First-principles data

According to DFT-r2SCAN, AlInLa$_2$ (Imm2) has an electric field gradient V$_{zz}$ at In of -7.98 ×10²¹ V/m², an EFG asymmetry parameter η at the In site of 0.19, an abs(C$_Q$) for In of 149 MHz, a frequency of the uppermost In NQR line of 24.7 MHz, an electric field gradient V$_{zz}$ at Al of -1.55 ×10²¹ V/m² and an EFG asymmetry parameter η at the Al site of 0.11. According to DFT-r2SCAN, MgSe$_4$Zn$_3$ (I$\bar{4}$2m) has a piezoelectric stress coefficient e$_{33}$ maximized over crystal orientation of 0.08 C/m², a largest longitudinal piezoelectric charge coefficient of 1.1 pC/N, a maximum shear piezoelectric coefficient d of 1.9 pC/N, a hydrostatic piezoelectric strain coefficient (magnitude) of 0.0 pC/N, a maximum longitudinal piezoelectric voltage coefficient g$_{33}$* of 14.2 mV m/N and a max. thickness-mode k² of 0.1 %.